PdH (palladium hydride) in #194 by r2SCAN meta-GGA -> volume of the unit cell 34.40 Å³, number of formula units Z 2, volume per atom 8.600 Å³
HgGeSb2 in #166 by r2SCAN meta-GGA -> unit cell volume (hexagonal axes, Z = 3) 305.2 Å³
rock-salt SnS in Fm-3m by DFT (PBE) -> unit cell volume (Z = 4) 199.1 Å³
CaLaV3O7 in P21 by PBE+U -> cell volume 350.9 Å³, number of formula units Z 2